With DFT-r2SCAN, we obtain for Ca4IrGa (C2/c) a theoretical density of 4.13 g/cm^3.